Formula  Space group  System  Method  Remark  Result
Al5AsSb4  Imm2  -  DFT (PBEsol)  -  lowest optical phonon at the zone centre (negative if imaginary) 53.67 cm⁻¹
GaRhTaO6  P42nm  -  r2SCAN meta-GGA  -  sizes of spin moments (with spin-orbit coupling, Rh) 0.47 μB
ZnSe2O5  Pbcn  F on O's site, site 4c at 0 0.43 0.25, in equilibrium with the phases into which the crystal would decompose  r2SCAN with HSE06 band edges  -  formation energy with Fermi level at valence band top (charge +1) -0.93 eV; formation energy with Fermi level at valence band top (charge 0) 1.53 eV; formation energy with Fermi level at valence band top (charge -1) 4.09 eV
MgAu2F12  C2/c  -  r2SCAN meta-GGA  -  formation energy -1.6 eV per atom
HoCuS2  Pnma  P substituting for S (PS), 4c site at fractional coordinates (0.46, 0.25, 0.75), growth optimized for forming this defect  r2SCAN with HSE06 band edges  -  formation energy with Fermi level at valence band top (charge -1) 2.33 eV
eta-AuSn4  Ccce  (010) surface, 5.9 Å film  r2SCAN meta-GGA  doubtful  density of states within about 0.2 eV of the Fermi level 0.466 states/eV per atom
Tl(0001)–1L-SnSe interface  -  -  r2SCAN+rVV10  -  unrelaxed work of separation 0.521 J/m²; spacing 3.123 Å; work function of the contact 3.620 eV; change of vacuum level on adding the sheet 0.189 eV
PbCdSSe  Cm  -  DFT (PBEsol)  -  volume 24 Å³ per atom
YF3 (yttrium trifluoride)  P63cm  -  r2SCAN meta-GGA  signs depend on the cell's orientation  second-harmonic coefficient (d33) 0.02 pm/V; second-harmonic coefficient (d31) -0.01 pm/V
LiCrP2S6  C2/c  -  r2SCAN+rVV10  -  quadrupole coupling size (Cr) 0.853 MHz; highest NQR line (Cr) 0.455 MHz; field gradient Vzz (P) 0.62 ×10²¹ V/m²; field gradient's asymmetry (P) 0.80
LaPt2Si2  P4/nmm  (001) surface, top layer La, then Pt  r2SCAN meta-GGA  -  work function 2.5 eV
Sr4Al3Si  Pmm2  -  r2SCAN meta-GGA  -  mean Bader basin volume (Sr) 23.5 Å³; mean Bader basin volume (Al) 39.2 Å³; mean Bader basin volume (Si) 45.5 Å³
La2InAlO6  P21/c  -  r2SCAN meta-GGA  -  gap slope with pressure 54.4 meV/GPa; computed gap slope with log volume -9.36 eV; computed least direct gap slope with log volume -10.1 eV; hydrostatic bulk modulus 172 GPa
amorphous Hf51Al49 oxynitride with 12% N  -  -  r2SCAN+rVV10  a learned potential made the glass; this method failed its lab check; its conductivities tend to be low  Allen-Feldman thermal conductivity (100 K) 0.372 W/(m K); Allen-Feldman thermal conductivity (150 K) 0.553 W/(m K); Allen-Feldman thermal conductivity (200 K) 0.701 W/(m K); Allen-Feldman thermal conductivity (250 K) 0.814 W/(m K); Allen-Feldman thermal conductivity (400 K) 1.01 W/(m K); Allen-Feldman thermal conductivity (500 K) 1.07 W/(m K)
SrAg2GeS4  I222  -  r2SCAN meta-GGA  -  bulk modulus 48 GPa
Ca3Pd4Sn4  Immm  -  r2SCAN meta-GGA  -  colour CIELAB (L*) 76; colour CIELAB (a*) 4; colour CIELAB (b*) 7; colour CIELAB (C*) 8
NbBSe  R-3m  -  rVV10  -  lowest optical phonon at the zone centre (negative if imaginary) 98.11 cm⁻¹
Sr2Mg4Ge3Si  P-4m2  -  r2SCAN meta-GGA  -  width of hyperbolic range 1.22 eV; mean interband ε2 from 800 to 2500 nm 8.1
Ca3Ga2Sn3O12  I41/acd  -  r2SCAN meta-GGA  -  density 5.22 g/cm³; energy above competing phases 10 meV/atom; cohesive energy 5.19 eV/atom
rock-salt scandium mononitride  -  (100) surface  r2SCAN meta-GGA  -  surface energy 1.4 J/m²
RbUOBr4  C2/m  -  r2SCAN+rVV10 shifted to the HSE06 gap  -  refractive index at long wavelengths 1.89; electronic permittivity 3.56; refractive index at 589 nm 1.94; birefringence at long wavelengths 0.129; birefringence at 589 nm 0.158; Abbe number 22
Al2PuCl8  C2/c  -  r2SCAN+rVV10  -  magnetic moment 0.5 μB per atom
KZnAlF6  Pnma  -  r2SCAN meta-GGA  -  electron effective mass 0.58 electron masses
Be2PN3  Cmc21  under an applied pressure of 10 GPa  MACE-MPA-0 (machine-learned potential)  -  volume 8 Å³ per atom
Sn2SiSe4  Cm  -  r2SCAN+rVV10  -  electron effective mass 0.41 electron masses
NaIn2S3  P-3m1  -  r2SCAN meta-GGA  -  least plasma energy over polarisations 1.42 eV; ratio of the second-greatest to the greatest of the three principal plasma energies 1; share of sunlight that a flat surface absorbs 62 %; transmittance of daylight through a film 10 nm thick 73 %; plasmonic quality −ε1/ε2 at 633 nm 0.00; reflectance at 633 nm 15 %
La3Cu2Au3  Cmcm  -  r2SCAN meta-GGA  -  electrons per atom (filled shells, La 5d) 2.3; band centre from the Fermi level (filled shells, La 5d) -2.36 eV; electrons per atom (filled shells, La 4f) 0.2; band centre from the Fermi level (filled shells, La 4f) -2.23 eV; electrons per atom (filled shells, Cu 3d) 9.7; band centre from the Fermi level (filled shells, Cu 3d) -2.87 eV
MgSnAsP  Cc  -  r2SCAN+rVV10  -  shear modulus 26.7 GPa; Young's modulus 69.6 GPa; Poisson ratio 0.31; density 3.97 g/cm³; hydrostatic bulk modulus 59.5 GPa; universal anisotropy index 0.81
Ti2Mn3Co  R-3m  -  r2SCAN meta-GGA  -  density 6.25 g/cm³
LaAuGa3  Cmcm  -  r2SCAN meta-GGA  -  absorption of a small sphere in water (400 to 700 nm) 13 μm²/μm³; absorption of a small sphere in water (700 to 1350 nm) 5.5 μm²/μm³
SrMg9Au2  I41/amd  -  r2SCAN meta-GGA  -  width of hyperbolic range 0.00 eV; mean interband ε2 from 800 to 2500 nm 58
BaCr(PO4)2  C2/m  -  r2SCAN+U  -  electron effective mass 1.40 electron masses